Calculated properties

## NiCuAl [Imma]
DFT (r2SCAN) results
volume of the unit cell (Z = 4): 148.7 Å³
volume per atom: 12.40 Å³

## PtNi2Si4 [R-3m]
DFT (r2SCAN) results
volume of the unit cell (hexagonal axes, 21 atoms): 284.6 Å³
volume per atom: 13.55 Å³